Simulation summary

DFT-r2SCAN gives BaWTeO5F2 (P2_1/c, monoclinic) a mean atoms-in-molecules (AIM) charge on Ba of 1.75 e, a mean atoms-in-molecules (AIM) charge on W of 3.11 e, a mean atoms-in-molecules (AIM) charge on Te of 2.50 e, a mean atoms-in-molecules (AIM) charge on O of -1.15 e and a mean atoms-in-molecules (AIM) charge on F of -0.79 e.
DFT-r2SCAN gives Sc6PtZn5 (Cmmm, orthorhombic) a bare conduction-electron plasma energy Ep of 3.44 eV, a lowest principal unscreened plasma frequency of 2.72 eV, a lowest bulk plasmon energy of 13.33 eV, a negative of the ratio of the real to the imaginary part of the permittivity at 633 nm of 0.01, a solar absorptivity of the opaque material of 47 % and a fraction of daylight transmitted by a 10-nm-thick film of 32 %.
DFT-r2SCAN predicts that MgSc2Si2O8 (P21/c) has a shear modulus G of 65 GPa and an E of 165 GPa.
DFT-r2SCAN predicts that YCu2In (P6_3/mmc, hexagonal) has an unscreened plasma frequency of 4.67 eV, a root-mean-square Fermi velocity of 5.06 ×10⁵ m/s, a resistivity–mean free path product (ρλ) of 12.6 ×10⁻¹⁶ Ω m², a minimum plasma frequency of 4.30 eV, a largest principal plasma frequency of 4.85 eV and a product of resistivity and electron mean free path along the most favourable axis of 12.2 ×10⁻¹⁶ Ω m².
DFT-r2SCAN predicts that Th4Pt3Au (Imm2, orthorhombic) has an atomic volume of 25.2 Å3/atom.
r²SCAN+rVV10 gives Sb2Se3 (C2/m) an electron effective mass at 8° from the normal to the bc plane of 0.42 m0 and a conduction-band effective mass normal to that direction of 0.16 m0.
DFT-r2SCAN gives Ni6GeSb (Pmm2, orthorhombic) a spectral reflectance R(λ) at 450 nm of 43 %, a spectral reflectance R(λ) at 550 nm of 53 %, a spectral reflectance R(λ) at 633 nm of 58 % and a spectral reflectance R(λ) at 650 nm of 60 %.
DFT-r2SCAN gives Ti8C3Sb2N3 (P-3m1) a Re εr at 633 nm wavelength of -7.9 and an absorptive part ε2 of the complex permittivity for 633 nm light of 19.
DFT-PBEsol gives Ag2CaCl4 (C2/m, monoclinic) (cell parameters taken from Ag2CaBr4) a Hill shear modulus of 5.51 GPa, a Hill Young's modulus EH of 13.79 GPa, a Poisson's ratio (Voigt–Reuss–Hill average) of 0.251, a vL (polycrystal) of 2.251 km/s and a S-wave velocity of the polycrystalline material of 1.298 km/s.
DFT-HSE06 gives Sr2CuAl (R3m) a lowest q = 0 optical phonon frequency ν_opt (minus sign if imaginary) of 68.45 cm⁻¹.
DFT-r2SCAN gives MoPt5Zn4 (P4/mmm, tetragonal) a bare conduction-electron plasma energy Ep of 5.75 eV, a lowest principal unscreened plasma frequency of 5.04 eV, a negative of the ratio of the real to the imaginary part of the permittivity at 633 nm of 0.45, a solar absorptivity of the opaque material of 34 %, a fraction of daylight transmitted by a 10-nm-thick film of 24 % and an energy width ΔE of the hyperbolic window of 0.00 eV.
DFT-r2SCAN predicts that Gd2GeO5 (Pnma) has a hull distance of 7 meV/atom, a cohesive energy per atom of 6.35 eV/atom and a mass density of 7.14 g/cm³. As measured, Gd2GeO5 (P21/c) has a density of 7.07 g/cm³.